| Formula | Space group | Method | Result |
|---|---|---|---|
| Pr3MnBi5 | P63/mcm | r2SCAN+rVV10 | magnitude of the Mn spin magnetic moment with spin-orbit coupling, excluding 4f moments 4.21 μ_B; net spin magnetic moment with spin-orbit coupling, excluding 4f moments 4.09 μB per formula unit |
| K3ErOs2O9 | P-3m1 | r²SCAN | magnitude of the Os spin magnetic moment with spin-orbit coupling, excluding 4f moments 0.31 μ_B |